Simulation summary

[PET-OMAD-S (machine-learned potential)] tetragonal In5P2As2Sb (I-4m2): lowest optical phonon at the zone centre (negative if imaginary) = 36.56 cm⁻¹, mean linear thermal expansion coefficient at 300 K = 2.757 10⁻⁶/K, mean Grüneisen parameter at 300 K = 0.326, heat capacity at constant pressure at 300 K = 234.8 J/(mol K), entropy at 298.15 K = 385.2 J/(mol K)
[PBEsol+DMFT] V2MoO6 (P42/mnm): electronic heat capacity coefficient γ = 27.297 mJ/(mol K²)